At the a model fitted to full electron-phonon transport (PBEsol, on bands fitted to HSE06's) level, MgCd2P2 in P-3m1 (carriers: electrons) shows a peak directionally averaged thermoelectric power factor for electrons, predicted by a model fit to full matrix elements of 30 μW/(cm K²).